Computed values

Formula	Symmetry	Theory	Electric field gradient Vzz at Rb [×10²¹ V/m²]	Magnitude of e²qQ/h at the Rb site [MHz]	Frequency of the uppermost Rb NQR line [MHz]	Electric field gradient Vzz at Cd [×10²¹ V/m²]	Electric field gradient asymmetry η at the cadmium nucleus
RbCdAuSe2	Cmme	r2SCAN+rVV10	1.13	3.64	1.82	5.74	0.53